{"compound": "rock-salt ZrC", "space_group": "Fm-3m", "method": "DFT-r2SCAN", "average on-site harmonic force constant for zirconium [N/m]": 274, "average on-site harmonic force constant for carbon [N/m]": 201}
{"compound": "BiCuZrS4", "space_group": "Imma", "method": "DFT-r2SCAN", "average on-site harmonic force constant for bismuth [N/m]": 116, "average on-site harmonic force constant for copper [N/m]": 42, "average on-site harmonic force constant for zirconium [N/m]": 143, "average on-site harmonic force constant for sulfur [N/m]": 110}
{"compound": "RbMgScBr₆", "space_group": "P3̄1c", "method": "r2SCAN+rVV10", "average on-site harmonic force constant for rubidium [N/m]": 29, "average on-site harmonic force constant for magnesium [N/m]": 74, "average on-site harmonic force constant for scandium [N/m]": 139, "average on-site harmonic force constant for bromine [N/m]": 61}
{"compound": "AgCu2TaSe4", "space_group": "P-42m", "method": "r2SCAN+rVV10", "average on-site harmonic force constant for silver [N/m]": 67, "average on-site harmonic force constant for copper [N/m]": 87, "average on-site harmonic force constant for tantalum [N/m]": 349, "average on-site harmonic force constant for selenium [N/m]": 151}
{"compound": "SrLa2SnO6", "space_group": "R-3", "method": "DFT-r2SCAN", "average on-site harmonic force constant for strontium [N/m]": 159, "average on-site harmonic force constant for lanthanum [N/m]": 183, "average on-site harmonic force constant for tin [N/m]": 413, "average on-site harmonic force constant for oxygen [N/m]": 149}
{"compound": "Ti₆Al₂C", "space_group": "Fm3̄m", "method": "DFT-r2SCAN", "average on-site harmonic force constant for titanium [N/m]": 127, "average on-site harmonic force constant for aluminum [N/m]": 107, "average on-site harmonic force constant for carbon [N/m]": 220}
{"compound": "Pb₇SnTe₈", "space_group": "Fm3̄m", "method": "r2SCAN+rVV10", "average on-site harmonic force constant for lead [N/m]": 42, "average on-site harmonic force constant for tin [N/m]": 35, "average on-site harmonic force constant for tellurium [N/m]": 56}
{"compound": "Sc4C3", "space_group": "I-43d", "method": "DFT-r2SCAN", "average on-site harmonic force constant for scandium [N/m]": 202, "average on-site harmonic force constant for carbon [N/m]": 163}
{"compound": "KSnAs", "space_group": "P63mc", "method": "r2SCAN+rVV10", "average on-site harmonic force constant for potassium [N/m]": 31, "average on-site harmonic force constant for tin [N/m]": 112, "average on-site harmonic force constant for arsenic [N/m]": 115}
{"compound": "Cu2GaAlSe4", "space_group": "I-42m", "method": "DFT-r2SCAN", "average on-site harmonic force constant for copper [N/m]": 68, "average on-site harmonic force constant for gallium [N/m]": 144, "average on-site harmonic force constant for aluminum [N/m]": 159, "average on-site harmonic force constant for selenium [N/m]": 148}
{"compound": "Ba₃Ca₃As₄P₂", "space_group": "P6̄2m", "method": "r2SCAN+rVV10", "average on-site harmonic force constant for barium [N/m]": 89, "average on-site harmonic force constant for calcium [N/m]": 59, "average on-site harmonic force constant for arsenic [N/m]": 97, "average on-site harmonic force constant for phosphorus [N/m]": 84}
{"compound": "Ca₂AlVO₅", "space_group": "Cm", "method": "r2SCAN+U", "average on-site harmonic force constant for calcium [N/m]": 124, "average on-site harmonic force constant for aluminum [N/m]": 443, "average on-site harmonic force constant for vanadium [N/m]": 350, "average on-site harmonic force constant for oxygen [N/m]": 213}
{"compound": "Mn₅SnO₁₂", "space_group": "C2/m", "method": "r2SCAN+U+rVV10", "average on-site harmonic force constant for manganese [N/m]": 444, "average on-site harmonic force constant for tin [N/m]": 456, "average on-site harmonic force constant for oxygen [N/m]": 242}
{"compound": "In₅P₃S₃", "space_group": "Pmm2", "method": "r2SCAN+rVV10", "average on-site harmonic force constant for indium [N/m]": 153, "average on-site harmonic force constant for phosphorus [N/m]": 177, "average on-site harmonic force constant for sulfur [N/m]": 119}
{"compound": "Ba₂Sr₂Fe₄O₁₁", "space_group": "Cmmm", "method": "r2SCAN+U", "average on-site harmonic force constant for barium [N/m]": 127, "average on-site harmonic force constant for strontium [N/m]": 112, "average on-site harmonic force constant for iron [N/m]": 261, "average on-site harmonic force constant for oxygen [N/m]": 125}
{"compound": "double perovskite Ca₂FeTaO₆", "method": "r2SCAN+U", "average on-site harmonic force constant for calcium [N/m]": 122, "average on-site harmonic force constant for iron [N/m]": 234, "average on-site harmonic force constant for tantalum [N/m]": 495, "average on-site harmonic force constant for oxygen [N/m]": 196}
{"compound": "Cu₂CdSiTeSe₃", "space_group": "Cm", "method": "DFT-r2SCAN", "average on-site harmonic force constant for copper [N/m]": 60, "average on-site harmonic force constant for cadmium [N/m]": 78, "average on-site harmonic force constant for silicon [N/m]": 204, "average on-site harmonic force constant for tellurium [N/m]": 140, "average on-site harmonic force constant for selenium [N/m]": 135}
{"compound": "Na2UO2(BO3)", "space_group": "Cmcm", "method": "r2SCAN+U", "average on-site harmonic force constant for sodium [N/m]": 41, "average on-site harmonic force constant for uranium [N/m]": 561, "average on-site harmonic force constant for boron [N/m]": 623, "average on-site harmonic force constant for oxygen [N/m]": 258}
{"compound": "RbAg₃S₂", "space_group": "C2/m", "method": "DFT-r2SCAN", "average on-site harmonic force constant for rubidium [N/m]": 26, "average on-site harmonic force constant for silver [N/m]": 52, "average on-site harmonic force constant for sulfur [N/m]": 83}
{"compound": "Mg₆In₂N", "space_group": "Fm3̄m", "method": "DFT-r2SCAN", "average on-site harmonic force constant for magnesium [N/m]": 71, "average on-site harmonic force constant for indium [N/m]": 63, "average on-site harmonic force constant for nitrogen [N/m]": 140}
{"compound": "Mg₂AlTaN₄", "space_group": "Pmn2₁", "method": "DFT-r2SCAN", "average on-site harmonic force constant for magnesium [N/m]": 174, "average on-site harmonic force constant for aluminum [N/m]": 304, "average on-site harmonic force constant for tantalum [N/m]": 650, "average on-site harmonic force constant for nitrogen [N/m]": 293}
{"compound": "PrPdZn", "space_group": "P6̄2m", "method": "DFT-r2SCAN", "average on-site harmonic force constant for praseodymium [N/m]": 86, "average on-site harmonic force constant for palladium [N/m]": 66, "average on-site harmonic force constant for zinc [N/m]": 52}
{"compound": "β-MoO3", "space_group": "P21/c", "method": "DFT-r2SCAN", "average on-site harmonic force constant for molybdenum [N/m]": 744, "average on-site harmonic force constant for oxygen [N/m]": 266}
{"compound": "CsPdCl₃", "space_group": "Ibam", "method": "r2SCAN+rVV10", "average on-site harmonic force constant for cesium [N/m]": 29, "average on-site harmonic force constant for palladium [N/m]": 227, "average on-site harmonic force constant for chlorine [N/m]": 89}